DFT results

Formula & Space group & Method & Atomic volume [Å^3/atom] \\
\hline
CoFeB & I4$_{1}$/amd & r2SCAN & 9.1 \\